{"compound": "BaV7O9", "space_group": "No. 123", "method": "r2SCAN+U", "5p orbital population per Ba atom (occupied states)": 5.9, "DOS-weighted average of E − E_F over occupied Ba 5p states [eV]": -12.56, "3d orbital population per V atom (occupied states)": 3.4, "DOS-weighted average of E − E_F over occupied V 3d states [eV]": -2.94, "2p orbital population per O atom (occupied states)": 5.0, "DOS-weighted average of E − E_F over occupied O 2p states [eV]": -5.24}